First-principles data

crystal	space group	functional	result
WNbC2	R3m	PBEsol	volume of the conventional unit cell (hexagonal axes, 12 atoms) 128.8 Å³
As1 Mo2 N1	Pmm2	OFR2	volume of the conventional unit cell (12 atoms) 156.8 Å³
Nb2 O8 Ru1 V1	Immm	MACE-MPA-0 (machine-learned potential)	volume of the conventional unit cell (Z = 2) 277.0 Å³; volume per atom 11.54 Å³
Rh6AsP2	I4/mmm	r2SCAN	volume of the conventional unit cell 259.2 Å³; number of formula units Z 2; volume per atom 14.40 Å³
Al3 Ga1 Te6	Pm	r2SCAN+rVV10	volume of the conventional unit cell (20 atoms) 661.6 Å³; volume per atom 33.08 Å³
1T-HfS2	-	LDA	volume of the conventional unit cell (Z = 1) 62.15 Å³
W2Re2Se7Te	Pm	PBE+D3(BJ)	volume of the conventional unit cell 244.3 Å³; number of atoms in the cell 12
Ga1 N1 O1 Zn1	Pmc2_1	r2SCAN	volume of the conventional unit cell (Z = 2) 93.52 Å³
Li2 Pb1 Sn1 Te3	Pnma	r2SCAN+rVV10	volume of the conventional unit cell (28 atoms) 836.4 Å³
Hf2TiS3Se3	Cm	rev-vdW-DF2	volume of the conventional unit cell (18 atoms) 403.5 Å³
RbKWO4	C2/m	r2SCAN+rVV10	volume of the conventional unit cell (Z = 4) 523.9 Å³; volume per atom 18.71 Å³
C14H10ClN3S	P-1	r2SCAN+rVV10	volume of the conventional unit cell (Z = 2) 653.7 Å³
Ge1 O6 Si2	C2	PBE	volume of the conventional unit cell (Z = 2) 245.8 Å³; volume per atom 13.65 Å³
Al1 Nb1 O4	F-43m	r2SCAN	volume of the conventional unit cell 565.9 Å³; number of formula units Z 4
Cu4Sb4Se3STe4	Pm	MACE-MPA-0+D3(BJ) (machine-learned potential)	volume of the conventional unit cell (16 atoms) 392.2 Å³; volume per atom 24.51 Å³
Ni1 O6 Pd1 Pt2	Cmmm	PBE+U	volume of the conventional unit cell 228.2 Å³; number of formula units Z 2; volume per atom 11.41 Å³